DFT results

We ran MACE-MPA-0 (machine-learned potential) on TaMo<sub>2</sub> intermetallic [Cmcm, orthorhombic] and found that its cell volume is 197.1 Å³ and its number of formula units Z is 4. When RbH<sub>2</sub>I [Pmmn, orthorhombic] is calculated with PET-MAD-S 1.6+D3(BJ) (machine-learned potential), the volume of the conventional unit cell (8 atoms) is 223.7 Å³ and the volume per atom is 27.96 Å³. We ran MACE-MPA-0 (machine-learned potential) on Ta<sub>4</sub>C<sub>3</sub> (tantalum carbide) [R3m, rhombohedral] and found that its unit cell volume (hexagonal axes, 21 atoms) is 257.7 Å³. We ran DFT-PBE on ordered Ge<sub>0.5</sub>Si<sub>2</sub>Sn<sub>0.5</sub>C<sub>2</sub> [P3m1, trigonal] and found that its cell volume V is 134.3 Å³ and its number of atoms in the cell is 10. When Sc<sub>3</sub>HfZr<sub>2</sub>Ir<sub>6</sub> intermetallic [C2/m, monoclinic] is calculated with DFT-PBEsol, the cell volume V is 402.7 Å³ and the number of formula units Z is 2. When Sr<sub>2</sub>AuGaP (strontium gold gallium phosphide) [P2<sub>1</sub>/m, monoclinic] is calculated with r2SCAN+rVV10, the volume of the unit cell (Z = 2) is 267.1 Å³. We ran DFT (r2SCAN) on Mg<sub>2</sub>Ga intermetallic [P6<sub>3</sub>/mmc, hexagonal] and found that its volume of the unit cell (Z = 2) is 121.6 Å³ and its volume per atom is 20.27 Å³. We ran DFT-PBEsol on ordered AgInSe<sub>1.5</sub>S<sub>0.5</sub> [Pm, monoclinic] and found that its conventional cell volume (8 atoms) is 212.9 Å³. We ran DFT-PBE on vacancy-ordered double perovskite Cs2PbCl6 [Fm-3m] and found that its volume of the conventional unit cell is 1279 Å³ and its number of atoms in the cell is 36. We ran DFT (r2SCAN) on Ca<sub>2</sub>Ti<sub>3</sub>O<sub>8</sub> (calcium titanium oxide) [P2/m, monoclinic] and found that its volume of the conventional unit cell (13 atoms) is 168.7 Å³. We ran DFT-PBEsol on ZnAlAsSe [R3m, rhombohedral] and found that its unit cell volume (hexagonal axes) is 271.8 Å³ and its number of atoms in the cell is 12. When Zn<sub>2</sub>SeTe [P3m1, trigonal] is calculated with RPBE, the unit cell volume is 110.8 Å³, the number of formula units Z is 1 and the volume per atom is 27.69 Å³. When TiO2 [Pmmn] is calculated with DFT (r2SCAN), the volume of the conventional unit cell is 68.64 Å³, the number of atoms in the cell is 6 and the volume per atom is 11.44 Å³. When C<sub>20</sub>H<sub>18</sub> [C2, monoclinic] is calculated with PET-MAD-S 1.6+D3(BJ) (machine-learned potential), the cell volume V is 667.2 Å³ and the number of atoms in the cell is 76. We ran BLYP on Ge5SiC2 [R3m] and found that its conventional cell volume (hexagonal axes) is 445.0 Å³ and its number of formula units Z is 3. We ran PET-MAD-S 1.6 (machine-learned potential) on CaV<sub>2</sub>O<sub>6</sub> (calcium metavanadate) [C2/m, monoclinic] and found that its unit cell volume (18 atoms) is 276.6 Å³.